Computed values

* Mg2Cd2ZnS5 (space group Cm): HSE unit cell volume 463.2 Å³, number of atoms in the cell 20
* orthorhombic La2Mg2Te5 (space group Pnma): r²SCAN+rVV10 unit-cell volume 1121 Å³, number of atoms in the cell 36